Simulation summary

r2SCAN meta-GGA gives Co5Pd3 (space group Amm2) a conventional cell volume of 200.7 Å³ and a number of atoms in the cell of 16.
r2SCAN+rVV10 predicts that BaCu2GeTe4 (space group Ama2) has a unit cell volume (Z = 4) of 961.3 Å³ and a volume per atom of 30.04 Å³.
r2SCAN meta-GGA gives BaVO3F (space group Pnma) a unit cell volume of 405.1 Å³ and a number of atoms in the cell of 24.
vdW-DF3-opt1 predicts that ScMo5 (space group C2/m) has a cell volume (12 atoms) of 191.8 Å³.
MACE-MPA-0 (machine-learned potential) gives CoIrGeSi (space group Pmn21) (remark: doubtful: it relaxed to a cell whose proportions differ from the given one's by over 8%) a cell volume (8 atoms) of 112.0 Å³.
r2SCAN meta-GGA gives Cr5Al4Si (space group P4/mmm) a cell volume V of 134.6 Å³ and a number of formula units Z of 1.
MS2 predicts that PdAu2 intermetallic (space group Immm) has a volume of the conventional unit cell of 96.42 Å³ and a number of atoms in the cell of 6.
PET-OMat-S (machine-learned potential) predicts that CdScPdNi (space group P4/nmm) has a unit cell volume of 133.9 Å³, a number of atoms in the cell of 8 and a volume per atom of 16.73 Å³.
r2SCANh gives BaMg17Zn18Se18S18 (space group P3m1) a unit-cell volume (72 atoms) of 1668 Å³.
r2SCAN+SOC gives Cs2CaCu2S4 (space group C2/m) a cell volume of 463.0 Å³, a number of formula units Z of 2 and a volume per atom of 25.72 Å³.
r2SCAN meta-GGA gives the cesium ytterbium cadmium fluoride Cs2YbCdF6 (space group Fm-3m) a volume of the unit cell (Z = 4) of 751.2 Å³.
OFR2 predicts that the scandium lithium antimonide ScLi2Sb (space group P4/mmm) has a volume of the conventional unit cell (4 atoms) of 78.51 Å³ and a volume per atom of 19.63 Å³.
HSE06 hybrid DFT gives TiMnRhSi (space group F-43m) a volume of the conventional unit cell of 199.4 Å³ and a number of formula units Z of 4.
r2SCAN meta-GGA predicts that the actinium ruthenium germanide AcRuGe (space group P4/nmm) has a unit cell volume of 144.3 Å³ and a number of atoms in the cell of 6.
r2SCAN meta-GGA predicts that AgBSe2 (space group I-42d) has a cell volume V (16 atoms) of 305.7 Å³.
r2SCAN+rVV10 predicts that C21H17N (space group P-1) has a volume of the unit cell of 724.6 Å³ and a number of atoms in the cell of 78.
rigid-ion Morse (force field) predicts that alpha-quartz germanium(IV) oxide (space group P3121) has a volume of the conventional unit cell of 149.6 Å³, a number of atoms in the cell of 9 and a volume per atom of 16.62 Å³.
DFT (PBE) predicts that NbAl12 intermetallic (space group Im-3) has a unit-cell volume of 450.0 Å³ and a number of atoms in the cell of 26.
DFT (PBEsol) gives MgAu8 intermetallic (space group I4/mmm) a cell volume of 304.3 Å³ and a number of formula units Z of 2.
DFT (PBEsol) gives CoAuCuSn3 intermetallic (space group P-3m1) a conventional cell volume of 225.4 Å³ and a number of atoms in the cell of 12.
MACE-MPA-0 (machine-learned potential) gives Na2MgSiO4 (space group Pc) a volume of the unit cell (Z = 2) of 211.0 Å³.
DFT (PBEsol) predicts that HgBe3S2Se2 (space group Pmm2) has a volume of the unit cell of 143.8 Å³ and a number of atoms in the cell of 8.
PBE+D3(BJ) gives TaNbS2Se2 (space group C2/m) a conventional cell volume of 244.0 Å³ and a number of atoms in the cell of 12.
PET-MAD-S 1.6 (machine-learned potential) gives the zirconium mercury sulfide ZrHgS2 (space group R-3m) a cell volume V (hexagonal axes) of 319.5 Å³, a number of formula units Z of 3 and a volume per atom of 26.63 Å³.